Calculated properties

| compound | symmetry | method | result |
|---|---|---|---|
| monoclinic LiV$_{2}$O$_{4}$ | Cm | r2SCAN+U | conventional cell volume (Z = 4) 281.1 Å³; volume per atom 10.04 Å³ |
| TmPd2Si2 | I4/mmm, tetragonal | r²SCAN | conventional cell volume (Z = 2) 166.4 Å³ |
| monoclinic Rb$_{4}$HClBr$_{2}$ | P2/m | PET-OMat-S (machine-learned potential) | conventional cell volume 307.4 Å³; number of atoms in the cell 8 |
| YAgPd4Bi2 | P4/mmm | PBEsol | conventional cell volume (Z = 1) 152.7 Å³ |
| orthorhombic LaTiN$_{2}$ | Pmmn | r²SCAN | conventional cell volume (8 atoms) 111.9 Å³ |
| tetragonal HfTiSe$_{4}$ | I$\bar{4}$m2 | PBE | conventional cell volume 302.5 Å³; number of formula units Z 2 |
| cubic KNaBiNbO$_{6}$ | F$\bar{4}$3m | revTPSS | conventional cell volume 552.7 Å³; number of formula units Z 4 |
| rhombohedral InAlS$_{3}$ | R3c | PET-OMat-S (machine-learned potential) | conventional cell volume (hexagonal axes) 597.8 Å³; number of atoms in the cell 30 |